2H-CuO2Sc, native O interstitial (O_i), in the growth that favours it most
functional: r2SCAN with HSE06 band edges
defect formation energy ΔHD,q (q = +1, EF = EV): 0.37 eV
defect formation energy ΔHD,q (q = 0, EF = EV): 1.01 eV
defect formation energy ΔHD,q (q = -1, EF = EV): 2.65 eV
defect formation energy ΔHD,q (q = -2, EF = EV): 4.93 eV

ordered Mg0.5Hg0.5SnAs2 (space group No. 82), Mg-on-Hg antisite defect (MgHg), in the growth that favours it most
functional: r2SCAN+rVV10 with HSE06 band edges
remark: Its formation energy is below zero at every Fermi level, so either the crystal takes up this defect in bulk, or a competing phase that would limit it isn't listed
defect formation energy ΔHD,q (q = 0, EF = EV): -0.13 eV

AgInMg2Se4 (space group No. 121), Mg-on-In antisite defect (MgIn), in the growth that favours it most
functional: r2SCAN+rVV10 with HSE06 band edges
remark: further charges may be stable
defect formation energy ΔHD,q (q = +1, EF = EV): 1.88 eV
defect formation energy ΔHD,q (q = -1, EF = EV): 1.64 eV

KGeH3 (space group P21/m), Ge vacancy, in equilibrium with the phases into which the crystal would decompose
functional: r2SCAN with HSE06 band edges
defect formation energy ΔHD,q (q = +2, EF = EV): -1.50 eV
defect formation energy ΔHD,q (q = +1, EF = EV): -0.07 eV
defect formation energy ΔHD,q (q = 0, EF = EV): 0.78 eV
defect formation energy ΔHD,q (q = -2, EF = EV): 7.05 eV

ordered GeTe0.5Se0.5 (space group No. 160), Te-on-Se antisite defect (TeSe), in the growth that favours it most
functional: r2SCAN+rVV10 with HSE06 band edges
remark: further charges may be stable
defect formation energy ΔHD,q (q = 0, EF = EV): -0.09 eV
defect formation energy ΔHD,q (q = -2, EF = EV): 0.56 eV

B-O5Ta2, native O interstitial (O_i), in the growth that favours it most
functional: r2SCAN with HSE06 band edges
defect formation energy ΔHD,q (q = +2, EF = EV): 0.37 eV
defect formation energy ΔHD,q (q = +1, EF = EV): 1.83 eV
defect formation energy ΔHD,q (q = 0, EF = EV): 3.00 eV
defect formation energy ΔHD,q (q = -1, EF = EV): 5.81 eV
defect formation energy ΔHD,q (q = -2, EF = EV): 8.19 eV

CsGaSe3 (space group No. 14), I-on-Se substitution (ISe), site 4e at 0.5 0.67 0.69, in the growth that favours it most
functional: r2SCAN+rVV10 with HSE06 band edges
remark: further charges may be stable
defect formation energy ΔHD,q (q = +1, EF = EV): 0.62 eV
defect formation energy ΔHD,q (q = 0, EF = EV): 1.93 eV
defect formation energy ΔHD,q (q = -1, EF = EV): 3.08 eV

Ba4Ta2O9 (space group P63/m), Cl on O's site, site 12i at 0.11 0.36 0.61, in the growth that favours it most
functional: r2SCAN with HSE06 band edges
remark: further charges may be stable
defect formation energy ΔHD,q (q = 0, EF = EV): 2.29 eV
defect formation energy ΔHD,q (q = -1, EF = EV): 7.12 eV

CMgN2 (space group No. 194), Zn-on-Mg substitution (ZnMg), in the growth that favours it most
functional: r2SCAN with HSE06 band edges
defect formation energy ΔHD,q (q = 0, EF = EV): 1.75 eV
defect formation energy ΔHD,q (q = -1, EF = EV): 6.42 eV
defect formation energy ΔHD,q (q = -2, EF = EV): 11.39 eV

MgO5Se2 (space group No. 60), Mg vacancy (VMg), in the growth that favours it most
functional: r2SCAN with HSE06 band edges
defect formation energy ΔHD,q (q = +2, EF = EV): 3.03 eV
defect formation energy ΔHD,q (q = +1, EF = EV): 3.68 eV
defect formation energy ΔHD,q (q = 0, EF = EV): 3.95 eV
defect formation energy ΔHD,q (q = -1, EF = EV): 4.20 eV
defect formation energy ΔHD,q (q = -2, EF = EV): 5.44 eV

BaAl(BO3)F2 (space group P-62c), Si on Al's site, in the growth that favours it most
functional: r2SCAN with HSE06 band edges
remark: further charges may be stable
defect formation energy ΔHD,q (q = +1, EF = EV): -3.90 eV
defect formation energy ΔHD,q (q = 0, EF = EV): 3.50 eV
defect formation energy ΔHD,q (q = -1, EF = EV): 8.98 eV

Cu2MgSiS4 (space group Pmn21), S vacancy, site 2a at 0 0.36 0.89, in the growth that favours it most
functional: r2SCAN with HSE06 band edges
remark: further charges may be stable
defect formation energy ΔHD,q (q = +2, EF = EV): 1.42 eV
defect formation energy ΔHD,q (q = +1, EF = EV): 2.27 eV
defect formation energy ΔHD,q (q = 0, EF = EV): 2.41 eV
defect formation energy ΔHD,q (q = -1, EF = EV): 4.66 eV
defect formation energy ΔHD,q (q = -2, EF = EV): 7.36 eV

CuS2Sc (space group No. 156), Zr-on-Sc substitution (ZrSc), in the growth that favours it most
functional: r2SCAN with HSE06 band edges
defect formation energy ΔHD,q (q = +1, EF = EV): -0.50 eV
defect formation energy ΔHD,q (q = 0, EF = EV): 1.06 eV
defect formation energy ΔHD,q (q = -1, EF = EV): 2.90 eV

Sr3Ga2O6 (space group I4/mmm), Li on Sr's site, site 4e at 0 0 0.18, in the growth that favours it most
functional: r2SCAN with HSE06 band edges
remark: further charges may be stable
defect formation energy ΔHD,q (q = +1, EF = EV): 3.31 eV
defect formation energy ΔHD,q (q = 0, EF = EV): 2.33 eV
defect formation energy ΔHD,q (q = -1, EF = EV): 3.00 eV

KTP-type KO5PSn, H in an interstitial position (H_i), in the growth that favours it most
functional: r2SCAN with HSE06 band edges
defect formation energy ΔHD,q (q = +1, EF = EV): -2.38 eV
defect formation energy ΔHD,q (q = -1, EF = EV): 6.15 eV

Al2Se3 (space group No. 9), Dy-on-Al substitution (DyAl), site 4a at 0.03 0.25 0.5, in the growth that favours it most
functional: r2SCAN+rVV10 with HSE06 band edges
defect formation energy ΔHD,q (q = +2, EF = EV): 1.51 eV
defect formation energy ΔHD,q (q = +1, EF = EV): 1.19 eV
defect formation energy ΔHD,q (q = 0, EF = EV): 1.53 eV
defect formation energy ΔHD,q (q = -1, EF = EV): 4.48 eV
defect formation energy ΔHD,q (q = -2, EF = EV): 7.12 eV
defect formation energy ΔHD,q (q = -3, EF = EV): 10.67 eV

CdZn3Se4 (space group Amm2), Al on Zn's site, site 4e at 0.5 0.25 0.25, in the growth that favours it most
functional: r2SCAN+rVV10 with HSE06 band edges
defect formation energy ΔHD,q (q = +1, EF = EV): -1.27 eV
defect formation energy ΔHD,q (q = 0, EF = EV): 0.74 eV

CoLa3O6S3W (space group No. 176), N-on-O substitution (NO), in the growth that favours it most
functional: r2SCAN with HSE06 band edges
remark: further charges may be stable
defect formation energy ΔHD,q (q = +1, EF = EV): 2.84 eV
defect formation energy ΔHD,q (q = 0, EF = EV): 2.09 eV
defect formation energy ΔHD,q (q = -1, EF = EV): 2.59 eV

AgCuO2 (space group No. 12), H in an interstitial position (H_i), in equilibrium with the phases into which the crystal would decompose
functional: r2SCAN with HSE06 band edges
defect formation energy ΔHD,q (q = +1, EF = EV): 0.17 eV
defect formation energy ΔHD,q (q = 0, EF = EV): 0.99 eV

ordered Mg0.25Zn0.75O (space group No. 31), N-on-O substitution (NO), site 2a at 0 0.17 0.62, in the growth that favours it most
functional: r2SCAN with HSE06 band edges
remark: further charges may be stable
defect formation energy ΔHD,q (q = 0, EF = EV): 2.64 eV
defect formation energy ΔHD,q (q = -1, EF = EV): 4.64 eV

cubic perovskite O3SiSr, Cl-on-O substitution (ClO), in the growth that favours it most
functional: r2SCAN with HSE06 band edges
defect formation energy ΔHD,q (q = +1, EF = EV): 1.66 eV
defect formation energy ΔHD,q (q = 0, EF = EV): 6.36 eV

LaOPZn (space group No. 129), P vacancy (VP), in the growth that favours it most
functional: r2SCAN with HSE06 band edges
remark: further charges may be stable
defect formation energy ΔHD,q (q = +3, EF = EV): 0.56 eV
defect formation energy ΔHD,q (q = +2, EF = EV): 0.22 eV
defect formation energy ΔHD,q (q = +1, EF = EV): -0.07 eV
defect formation energy ΔHD,q (q = 0, EF = EV): 1.36 eV

O6Sc2Te (space group No. 136), native Te interstitial (Te_i), in the growth that favours it most
functional: r2SCAN with HSE06 band edges
remark: further charges may be stable
defect formation energy ΔHD,q (q = +4, EF = EV): -2.47 eV
defect formation energy ΔHD,q (q = +3, EF = EV): -0.06 eV
defect formation energy ΔHD,q (q = +2, EF = EV): 1.60 eV

AgInMg2S4 (space group No. 121), Sn-on-In substitution (SnIn), in the growth that favours it most
functional: r2SCAN with HSE06 band edges
remark: further charges may be stable
defect formation energy ΔHD,q (q = +1, EF = EV): -1.11 eV
defect formation energy ΔHD,q (q = -1, EF = EV): 3.51 eV